compound	symmetry	theory	E_form [eV atom⁻¹]
Sc8Au2C3N3	P-3m1, No. 164	r²SCAN	-1.15